Simulation summary

When hexagonal WO3 in P6/mmm is calculated with DFT (LDA), the volume of the conventional unit cell is 177.5 Å³ and the number of formula units Z is 3.
We ran PET-OMat-S (machine-learned potential) on tetragonal ZnCd2S2Se in I-4m2 and found that its unit cell volume (Z = 2) is 302.0 Å³.
We ran DFT-PBE on rhombohedral Ta2LiAgO6 in R3 and found that its unit-cell volume (hexagonal axes, Z = 3) is 356.6 Å³.
We ran DFT-PBE on Al in Im-3m and found that its cell volume V (2 atoms) is 33.85 Å³.
When tetragonal Al2Au3Sc in P4/mmm is calculated with DFT (LDA), the volume of the conventional unit cell is 98.95 Å³ and the number of formula units Z is 1.
When tetragonal Sn4Ca in I4/mmm is calculated with DFT (LDA), the cell volume (10 atoms) is 289.2 Å³.
When InAl4As3Sb2 in Imm2 is calculated with DFT-PBEsol, the conventional cell volume is 528.0 Å³, the number of atoms in the cell is 20 and the volume per atom is 26.40 Å³.
We ran MACE-MPA-0 (machine-learned potential) on trigonal Hg3S2Se in P3m1 and found that its volume of the conventional unit cell (Z = 1) is 170.4 Å³.